Crystal & Space group & Theory & Result \\
\hline
TbPdAs & Pnma & DFT (r2SCAN) & average Bader volume per Tb atom 16.4 Å^3; average Bader volume per Pd atom 19.5 Å^3; average Bader volume per As atom 22.0 Å^3 \\
Ba6RhPtAu2 & R3 & DFT (r2SCAN) & average Bader volume per Ba atom 36.7 Å^3; average Bader volume per Rh atom 44.6 Å^3; average Bader volume per Pt atom 45.4 Å^3; average Bader volume per Au atom 48.2 Å^3 \\
Ca(HF₂)₂ & Fddd, orthorhombic & DFT (r2SCAN) & average Bader volume per Ca atom 11.3 Å^3; average Bader volume per H atom 0.8 Å^3; average Bader volume per F atom 15.2 Å^3 \\
K₂PbSnS₄ & Pmn2₁, orthorhombic & r2SCAN+rVV10 & average Bader volume per K atom 22.2 Å^3; average Bader volume per Pb atom 31.8 Å^3; average Bader volume per Sn atom 18.9 Å^3; average Bader volume per S atom 37.7 Å^3 \\